Task: estimate the DFT-r2SCAN result for the (010) surface of BaRuO4 (P21/c) (ending in half a plane of O over O, BaRuO, O, O, BaRuO, O, 2 O and O).
Answer: occupied surface-state energy relative to the VBM 0.15 eV and half the trace of the surface stress tensor (tensile positive) 0.6 N/m

Task: estimate the BLYP result for Pt3Ag5 (P4/mmm, tetragonal) (remark: doubtful: it includes the strain energy of another functional's geometry).
Answer: ΔE_f 0.07 eV/atom

Q: What does DFT-HSE06 give for Cd3Mg3S2Te4 (P3m1)?
A: The computed lowest direct bandgap is 1.271 eV.

Task: estimate the r2SCAN+rVV10 result for KTl2NbS4 (Pmn21).
Answer: average Bader volume of K 22.6 Å3, average Bader volume of Tl 32.5 Å3, average Bader volume of Nb 14.7 Å3 and average Bader volume of S 36.2 Å3

Task: estimate the PET-OMat-S (machine-learned potential) result for MgScPdNi (F-43m).
Answer: Voigt–Reuss–Hill shear modulus 31.46 GPa, polycrystalline Young's modulus (Hill) 85.57 GPa, elastic modulus C11 121.8 GPa, elastic modulus C12 91.82 GPa, elastic modulus C44 51.48 GPa and Poisson's ratio from the Hill-averaged bulk and shear moduli 0.360

Task: estimate the DFT-r2SCAN result for a (10-11)-oriented Zr2VFe3 surface (R-3m, rhombohedral) (terminated by half a plane of Fe, with Zr beneath).
Answer: half the trace of the surface stress tensor (tensile positive) 2.4 N/m

Experimentally, CoSbS (P213) has a = 5.844 Å (ullmannite type, 298 K, high-pressure modification) and a density of 7.08 g/cm³ (ullmannite type, 298 K, high-pressure modification, X-ray density).
Q: What does DFT-r2SCAN give for CoSbS (P213)?
A: The unit-cell parameter a is 5.832 Å, the density is 7.125 g/cm³ and the ⟨d_NN⟩ is 2.394 Å.

Q: What does DFT-r2SCAN give for GaAlSe3 (R3c, rhombohedral) (at the lattice parameters of GaAlS3)?
A: The computed lowest direct bandgap is 1.790 eV.

Task: estimate the DFT-r2SCAN result for Sr2NiN2 (I4/mmm, tetragonal).
Answer: magnetization M 0.00 μ_B/atom

Task: estimate the r2SCAN+rVV10 result for C10H20Cl2N4Pd (P2_1/c, monoclinic).
Answer: energy above the hull (EAH) 161 meV per atom, cohesive energy per atom 4.25 eV/atom and density 1.84 g/cm³

Q: What does r2SCAN shifted to the HSE06 gap + SOC give for Na2PbTeSe (Cmcm, orthorhombic)?
A: The n(0) is 3.01, the electronic part of the relative permittivity (ε_el) is 9.04, the refractive index n (λ = 589 nm) is 3.64, the long-wavelength birefringence is 0.805, the optical anisotropy Δn (589 nm) is 1.269 and the direct optical absorption onset E_onset at 1 μm⁻¹ is 1.00 eV.

Q: What does r2SCAN+U give for a (1 0 0)-oriented melilite-type Ba2FeGe2O7 surface (Ba-terminated, with O and GeO beneath)?
A: The surface energy σ is 1.10 J/m².

Q: What does DFT-r2SCAN give for Fr2RbZnF6 (Fm-3m)?
A: The Fermi-level DOS including spin-orbit effects is 0.72 per eV per atom.

Q: What does DFT-r2SCAN give for AgP2 (silver diphosphide) (C2/m, monoclinic)?
A: The CIELAB lightness is 75, the colour parameter a* is 0.00, the yellowness (b*) is -1 and the chroma (C*_ab) is 1.

Task: estimate the r2SCAN+U result for SrNi(SeO4)2 (R-3, rhombohedral).
Answer: ΔE_f -1.42 eV/atom

Task: estimate the DFT-r2SCAN result for AgMgZnF6 (C2/c, monoclinic) (T = 300 K).
Answer: frequency ω at which the normalized cumulative κ_L of 100 nm grains reaches 50% 64 cm-1 and frequency ω at which the normalized cumulative κ_L of 100 nm grains reaches 90% 179 cm-1

Q: What does r2SCAN+U give for Li4Ni3Sb(PO4)4 (Pm, monoclinic)?
A: The V/N is 10.7 Å^3/atom.

Q: What does DFT-r2SCAN give for FeRh2 (P-3m1, trigonal)?
A: The hyperbolic spectral bandwidth Δ(ħω) is 0.00 eV and the average interband ε₂ between 800 and 2500 nm is 72.

Q: What does r2SCAN+rVV10 give for TeSe2 (P2, monoclinic)?
A: The electron occupation of the 5s subshell per tellurium atom is 1.9, the occupied Te 5s band center relative to the valence band maximum is -11.14 eV, the electron occupation of the 5p subshell per tellurium atom is 3.9, the occupied Te 5p band center relative to the valence band maximum is -2.96 eV, the electron occupation of the 4p subshell per selenium atom is 4.1 and the occupied Se 4p band center relative to the valence band maximum is -3.42 eV.

Task: estimate the r2SCAN+rVV10 result for BaLa2Se4 (I-42d, tetragonal) (T = 300 K).
Answer: ω at 50% κ_ph accumulation 45 cm-1 and ω at 90% κ_ph accumulation 124 cm-1

Task: estimate the DFT-r2SCAN result for B on C's site next to a vacancy of C in 3C-SiC (F-43m).
Answer: minimum energy found with respect to the nearest pair for charge -1 and defect–defect distance 4.36 Å 0.60 eV

Q: What does DFT-r2SCAN give for PdGeS (Pca2_1, orthorhombic)?
A: The V/N is 17.3 Å^3/atom.

Task: estimate the DFT-PBEsol result for ZrPd2P2 (P-3m1, trigonal).
Answer: bulk resistivity at room temperature 21.1 μΩ-cm

Task: estimate the GW (G0W0@r2SCAN) result for InAl3P2Sb2 (Cm, monoclinic) ((001)-plane biaxial strain: +2%, cell clamped out of plane).
Answer: computed lowest direct bandgap 1.794 eV